Computed values

We ran PBEsol on Ag1 As8 Au3 In4 in P-1, #2 and found that its volume of the unit cell is 345.7 Å³ and its number of formula units Z is 1.

When Rb2 Si1 Te4 Zn1 in I-42m, #121 is calculated with HSE06, the cell volume (16 atoms) is 556.3 Å³ and the volume per atom is 34.77 Å³.

We ran PBEsol on In2Ga5AlAs8 in P3m1 and found that its conventional cell volume is 384.7 Å³, its number of formula units Z is 1 and its volume per atom is 24.04 Å³.

When Mn3 Pd7 in C2/m, #12 is calculated with r2SCAN, the unit cell volume (Z = 2) is 297.2 Å³.

When CrB-type ZrPt is calculated with r²SCAN0, the unit cell volume (8 atoms) is 151.0 Å³.

We ran r2SCAN on Eu1 H2 O4 Si1 in I-42d, #122 and found that its unit cell volume is 338.6 Å³ and its number of atoms in the cell is 32.

When MnP-type palladium monogermanide is calculated with PBEsol, the volume of the unit cell is 126.5 Å³ and the number of atoms in the cell is 8.

We ran r2SCAN on Zr4CoPt in I422 and found that its unit-cell volume (12 atoms) is 231.9 Å³.

When ScNi3 in Pm-3m is calculated with PBEsol, the unit cell volume is 48.77 Å³, the number of atoms in the cell is 4 and the volume per atom is 12.19 Å³.

When Cl4 Cs2 F2 Ti1 in C2/m, #12 is calculated with PBEsol, the volume of the conventional unit cell (18 atoms) is 501.5 Å³.

We ran r2SCAN on C2 Ce1 Ru1 in Cmcm, #63 and found that its volume of the conventional unit cell (16 atoms) is 213.9 Å³ and its volume per atom is 13.37 Å³.

We ran PBE on Li2BiNbO6 in R-3 and found that its cell volume V (hexagonal axes, Z = 3) is 347.1 Å³ and its volume per atom is 11.57 Å³.

When diamond cubic elemental tin is calculated with r2SCAN, the unit-cell volume is 283.4 Å³ and the number of atoms in the cell is 8.

When As1 Sb2 Se1 in C2/m, #12 is calculated with r2SCAN, the unit cell volume is 202.9 Å³ and the number of formula units Z is 2.

When CuAuSn8 in C222 is calculated with LAK, the unit cell volume is 539.9 Å³ and the number of atoms in the cell is 20.

When Bi1 Cu4 O3 in P-1, #2 is calculated with r²SCAN+rVV10, the unit cell volume (16 atoms) is 210.2 Å³.

We ran r2SCAN on Cu1 S1 Sc1 Se1 in C2/m, #12 and found that its unit-cell volume is 313.1 Å³ and its number of formula units Z is 4.

When Ba3 Cl2 I1 P3 Sr3 in Cm, #8 is calculated with PBEsol, the unit cell volume (Z = 2) is 794.2 Å³.

We ran PBE on LaTaO4 (lanthanum orthotantalate) in I4_1/amd, #141 and found that its unit-cell volume (Z = 4) is 403.9 Å³ and its volume per atom is 16.83 Å³.

We ran r²SCAN+D3(BJ) on Th2Se3S3 in Pm and found that its cell volume V is 220.2 Å³, its number of formula units Z is 1 and its volume per atom is 27.52 Å³.

We ran r2SCAN on Ca1 Ge1 in Cmcm, #63 and found that its volume of the conventional unit cell (Z = 4) is 196.6 Å³.

When zinc-blende cadmium(II) selenide is calculated with PBE, the conventional cell volume is 238.6 Å³ and the number of formula units Z is 4.

We ran r²SCAN+U+rVV10 on MoCl5 (molybdenum(V) chloride) in Pnna, #52 and found that its unit cell volume is 593.3 Å³ and its number of atoms in the cell is 24.

When Al2 K2 O7 Sb2 in P-3m1, #164 is calculated with r2SCAN, the volume of the conventional unit cell is 222.7 Å³ and the number of atoms in the cell is 13.

We ran r²SCAN+rVV10 on Cr1 I3 Rb1 in P2_1/c, #14 and found that its volume of the unit cell is 735.0 Å³ and its number of formula units Z is 4.

When Ge1 O8 Si1 Ti2 in I-4, #82 is calculated with SevenNet-0 (machine-learned potential), the unit cell volume (24 atoms) is 226.8 Å³ and the volume per atom is 9.449 Å³.

When Ce2 F4 Te1 in R-3m, #166 is calculated with r²SCAN+U, the unit cell volume (hexagonal axes, Z = 3) is 370.9 Å³.

When zinc-blende GeC in F-43m is calculated with PET-OMat-S (machine-learned potential), the unit cell volume is 97.53 Å³, the number of formula units Z is 4 and the volume per atom is 12.19 Å³.

When Cu4 Pt3 Zn1 in Immm, #71 is calculated with r2SCAN, the volume of the conventional unit cell (16 atoms) is 211.2 Å³.

When Au1 O2 Sr1 in C2/m, #12 is calculated with r2SCAN, the unit cell volume (Z = 4) is 253.1 Å³ and the volume per atom is 15.82 Å³.

We ran r2SCAN on CsLiS in P4/nmm and found that its volume of the conventional unit cell is 157.0 Å³, its number of atoms in the cell is 6 and its volume per atom is 26.17 Å³.

When Co1 O8 Ta2 Zn2 in C2/c, #15 is calculated with r2SCAN, the unit-cell volume (Z = 4) is 637.5 Å³ and the volume per atom is 12.26 Å³.